Simulation summary

ordered Mg₀.₂Cd₀.₈Se (space group I4̄) by HSE06 hybrid DFT → calculated energy gap 1.94 eV
TaCoSi (space group Pnma) by HSE06 hybrid DFT → calculated band gap including spin-orbit coupling 0.00 eV